Simulation summary

DFT-HSE06 gives a neutral Ge vacancy (site 6 of 6) in Ge6SSe3Te2 (space group P3m1) (36-atom cell, from the pure elements) (remark: doubtful: it includes the strain energy of another functional's geometry) a defect formation energy of 0.48 eV. DFT-PBEsol predicts that Sn2AsP (space group Amm2) has an atomic volume of 23.0 A^3/atom.